Calculated properties

At the r2SCAN+rVV10 level, orthorhombic Ni2Te in Cmcm shows a unit cell volume (Z = 4) of 207.1 Å³.

According to DFT-r2SCAN, tetragonal FeRuCo4Ga8 in P4/mmm (remark: doubtful) has a cell volume V (Z = 1) of 188.5 Å³ and a volume per atom of 13.46 Å³.

At the MACE-MPA-0 (machine-learned potential) level, hexagonal ScCrC2 in P6_3/mmc shows a unit cell volume (8 atoms) of 80.74 Å³ and a volume per atom of 10.09 Å³.

At the DFT-r2SCAN level, orthorhombic WAlO4 in Cmmm shows a cell volume of 119.3 Å³ and a number of formula units Z of 2.

At the PBE+U level, cubic NaMn3Co4O12 in Im-3 shows a volume of the unit cell (Z = 2) of 388.0 Å³.

According to PET-OMAD-S (machine-learned potential), B2 YIr in Pm-3m has a unit-cell volume (Z = 1) of 38.73 Å³.

According to DFT-PBE, rhombohedral RuNiAg2 in R3m has a unit cell volume (hexagonal axes, Z = 3) of 180.3 Å³.

At the DFT-r2SCAN level, cubic Co3Ni12Ga in Im-3m shows a unit cell volume (Z = 2) of 343.4 Å³ and a volume per atom of 10.73 Å³.

According to PBE+U, monoclinic Na7Cr5O12 in C2/m has a volume of the conventional unit cell (Z = 2) of 523.2 Å³.

At the DFT-r2SCAN level, tetragonal CsRbMg2Sb2 in P4mm shows a unit cell volume (6 atoms) of 213.7 Å³.

At the PET-MAD-S 1.6 (machine-learned potential) level, hexagonal GaSc5N6 in P-6m2 shows a unit cell volume (12 atoms) of 155.6 Å³ and a volume per atom of 12.96 Å³.

At the DFT-r2SCAN level, tetragonal Ce2FeSb4 in P-4m2 shows a cell volume of 192.2 Å³, a number of atoms in the cell of 7 and a volume per atom of 27.46 Å³.

At the DFT-PBEsol level, tetragonal TiNbCN in P4/mmm shows a unit cell volume (4 atoms) of 40.93 Å³ and a volume per atom of 10.23 Å³.

At the N12 level, orthorhombic LiOH in Ama2 shows a cell volume V of 90.94 Å³ and a number of atoms in the cell of 12.

At the PBEsol+D3(BJ) level, trigonal CaCd2As2 in P-3m1 shows a volume of the unit cell of 111.9 Å³, a number of formula units Z of 1 and a volume per atom of 22.38 Å³.

At the r2SCAN+U level, BaMoO4 in P21/c shows a unit-cell volume of 719.5 Å³ and a number of formula units Z of 8.